{"compound": "beta-Al2TiO5", "space_group": "Cmcm", "system": "-2% uniaxial strain along [001]", "method": "DFT (r2SCAN)", "energy relative to the unstrained structure [meV atom⁻¹]": 3.263, "uniaxial stress (tension positive) [GPa]": -5.300}
{"compound": "monoclinic ZnSn2Se4 (zinc tin selenide)", "space_group": "No. 5", "method": "r2SCAN+rVV10 and r2SCAN", "elastic stiffness constant C44 [GPa]": 10.1, "elastic stiffness constant C55 [GPa]": 12.2, "elastic stiffness constant C66 [GPa]": 21.0, "elastic stiffness constant C15 [GPa]": 2.0, "elastic stiffness constant C25 [GPa]": -2.6, "elastic stiffness constant C35 [GPa]": 1.1}
{"compound": "Sn2TaSe6", "space_group": "R-3", "method": "SCAN+rVV10", "mean atomic volume [Å^3/atom]": 26.1}
{"compound": "trigonal CoRhIO6", "space_group": "No. 163", "method": "hybrid DFT (HSE06)", "calculated minimum vertical gap between the valence and conduction bands [eV]": 2.89, "calculated band gap with SOC [eV]": 2.52}
{"compound": "glassy GeSbSe (atomic ratio Ge:Sb:Se = 19:17:64)", "method": "r2SCAN+rVV10", "remark": "a learned potential made the glass", "electronic dielectric constant ε_el": 7.36, "relative permittivity ε_r (static)": 12.0}
{"compound": "parakeldyshite (Na2ZrSi2O7)", "system": "p-type conduction", "method": "HSE06 + spin-orbit coupling", "Seebeck coefficient at 900 K and a carrier concentration of 1e+18 cm⁻³ [uV/K]": 788, "Seebeck coefficient at 900 K and a carrier concentration of 1e+19 cm⁻³ [uV/K]": 590, "Seebeck coefficient at 900 K and a carrier concentration of 1e+20 cm⁻³ [uV/K]": 392, "Seebeck coefficient at 900 K and a carrier concentration of 1e+21 cm⁻³ [uV/K]": 198}
{"compound": "tetragonal Ni-Cu-Ag-Ga compound Ni6CuAgGa4", "space_group": "No. 139", "system": "(100)-plane biaxial strain: +1%", "method": "DFT (PBEsol)", "electronic DOS in a window of about ±0.4 eV centered on the Fermi energy [states/eV per atom]": 0.509, "energy relative to the unstrained structure [meV atom⁻¹]": 2.126, "average in-plane normal stress (+ tensile, − compressive) [GPa]": 2.698}
{"compound": "Pd12Pt3Zn", "space_group": "P4/mmm", "method": "DFT (r2SCAN)", "density of states at the Fermi level [per eV per atom]": 1.45}
{"compound": "monoclinic Rb5KO3 (rubidium potassium oxide)", "space_group": "No. 10", "method": "r2SCAN+rVV10", "hole effective mass along the a axis [mₑ]": 4.0, "hole mass along the b-axis [mₑ]": 5.4, "hole effective mass along c [mₑ]": 7.1}
{"compound": "cubic Mg6ZrO8 (magnesium zirconium oxide)", "space_group": "No. 225", "system": "Li_Mg defect, in the growth environment that most promotes this defect", "method": "r2SCAN with HSE06 band edges", "remark": "further charges may be stable; The perfect crystal gains by a distortion that a defect or a carrier set off in another calculation, so it is probably unstable at 0 K, and these numbers are for the undistorted form", "defect formation energy at the valence band maximum (q = +1) [eV]": 1.86, "defect formation energy at the valence band maximum (q = 0) [eV]": 1.31, "defect formation energy at the valence band maximum (q = -1) [eV]": 2.44}
{"compound": "SrGe2I6", "space_group": "C2/m", "system": "+2% biaxial strain in the (001) plane", "method": "DFT (r2SCAN)", "m_e* [mₑ]": 0.54}
{"compound": "orthorhombic Sr-Pt compound Sr4Pt", "space_group": "No. 64", "method": "r2SCAN+rVV10", "B_0 [GPa]": 17}
{"compound": "rhombohedral Y5O (yttrium oxide)", "space_group": "No. 166", "method": "r2SCAN+D3(BJ)-ATM", "formation energy per atom [eV/atom]": -0.99}
{"compound": "tetragonal K2NaTaO8 (potassium sodium tantalum oxide)", "space_group": "No. 121", "method": "AM05", "lowest optical-branch frequency at the BZ center (negative for an imaginary mode) [cm⁻¹]": 34.19}
{"compound": "Ag3AlS3", "space_group": "P21/c", "method": "hybrid DFT (HSE06)", "calculated band gap E_g [eV]": 1.46}
{"compound": "P63/mmc MoSe2(0001) on Cm ScAl3N4(010) [wurtzite (11-20)]", "method": "r2SCAN+rVV10 with HSE06 band edges", "E_v(MoSe2) - E_v(ScAl3N4) [eV]": 0.81, "E_c(MoSe2) - E_c(ScAl3N4) [eV]": -2.83}
{"compound": "monoclinic Ag2CdGeSe3Te", "space_group": "No. 8", "method": "hybrid DFT (HSE06)", "unit-cell edge length a [Å]": 8.583, "b lattice parameter [Å]": 8.419, "unit-cell parameter c [Å]": 7.495, "mass per unit volume [g cm⁻³]": 5.675, "average distance from each atom to its closest neighbor [Å]": 2.514, "conventional-cell β [deg]": 124.2}
{"compound": "orthorhombic antiperovskite Sr3SiO", "system": "Vac_Si defect", "method": "DD-RSH-CAM", "remark": "further charges may be stable", "(2+/+) level relative to the valence band maximum [eV]": 0.63, "(2+/+) level's depth below the conduction band minimum [eV]": 0.02, "(+/0) level relative to the valence band maximum [eV]": 0.65, "donor ionization energy (+/0) [eV]": 0.00}
{"compound": "monoclinic Sr2AgPtO6 (strontium silver platinum oxide)", "space_group": "No. 14", "method": "hybrid DFT (HSE06)", "largest sphere-integrated Ag moment magnitude [Bohr magnetons]": 0.61, "largest sphere-integrated Pt moment magnitude [Bohr magnetons]": 0.52, "largest sphere-integrated O moment magnitude [Bohr magnetons]": 0.30}
{"compound": "monoclinic Mg-Ag-Ga compound Mg4Ag2Ga3", "space_group": "No. 12", "method": "DFT (r2SCAN)", "intraband plasma frequency [eV]": 6.23, "root-mean-square Fermi velocity [×10⁵ m/s]": 9.61, "λ × ρ_0 [×10⁻¹⁶ Ω m²]": 13.0, "ω_p,min [eV]": 5.62, "maximum plasma frequency [eV]": 6.55, "resistivity–mean free path product along the best axis [×10⁻¹⁶ Ω m²]": 12.0}
{"compound": "orthorhombic TmNiGe3 (thulium nickel germanide)", "space_group": "No. 65", "method": "DFT (r2SCAN)", "T_c (μ* = 0.10, no 4f moments) [K]": 1.5, "T_c (μ* = 0.16, no 4f moments) [K]": 0.47}
{"compound": "tetragonal Rb2K4Au2O (rubidium potassium gold oxide)", "space_group": "No. 139", "method": "DFT (r2SCAN)", "NN K–O separation [Å]": 2.53, "NN Rb–O separation [Å]": 2.68, "NN Rb–Au separation [Å]": 3.82}
{"compound": "monoclinic CsRbCuP (cesium rubidium copper phosphide)", "space_group": "No. 11", "method": "r2SCAN+rVV10", "energy above hull (E_hull) [meV atom⁻¹]": 0.0, "E_coh [eV/atom]": 2.73, "mass per unit volume [g cm⁻³]": 4.32}
{"compound": "BaNiAuSn2", "space_group": "P4/nmm", "method": "DFT (r2SCAN)", "elastic shear modulus [GPa]": 28.6, "Young's modulus [GPa]": 75.8, "Poisson's ratio": 0.32, "mass per unit volume [g cm⁻³]": 8.77, "bulk modulus (K) [GPa]": 71.4, "universal elastic anisotropy index": 0.24}
{"compound": "monoclinic Sc4GePSe2", "space_group": "No. 10", "method": "DFT (r2SCAN)", "avg. Bader vol. (Sc) [Å³]": 11.2, "avg. Bader vol. (Ge) [Å³]": 29.6, "avg. Bader vol. (P) [Å³]": 28.3, "avg. Bader vol. (Se) [Å³]": 29.6}
{"compound": "hexagonal ScH2Cl3", "space_group": "No. 194", "method": "r2SCAN+rVV10", "effective mass of holes in the a–b plane [mₑ]": 2.1, "hole effective mass along c [mₑ]": 3.4}
{"compound": "trigonal Hf-V-Mn compound Hf3VMn8", "space_group": "No. 156", "method": "PBEsol+DMFT at 600 K with a fixed double counting", "relative DMFT spectral weight of the magnetic ions at the poorer gap edge (taken as 0 for no gap or a gap set by a wide band) [%]": 0.00, "mean persistent Mn moment (DMFT) [Bohr magnetons]": 1.46}
{"compound": "monoclinic Li3Ag4Fe2Cr3O16", "space_group": "No. 8", "method": "r2SCAN+U", "mass per unit volume [g cm⁻³]": 5.00}
{"compound": "orthorhombic CoPdSi2 (cobalt palladium silicide)", "space_group": "No. 26", "system": "in the IrPdSi2 lattice", "method": "hybrid DFT (HSE06)", "calculated band gap E_g [eV]": 0.00}
{"compound": "tetragonal Tb4Si2O7S3", "space_group": "No. 141", "method": "DFT (r2SCAN)", "m_e* [mₑ]": 1.60}
{"compound": "Pd6MnNiS8", "space_group": "P2/m", "system": "-0.5% uniaxial strain along [100]", "method": "DFT (PBEsol)", "mean atomic volume [Å^3/atom]": 16.6}
{"compound": "monoclinic BaSrBiInO6", "space_group": "No. 4", "method": "DFT (r2SCAN)", "magnetic moment [μB/atom]": 0.00}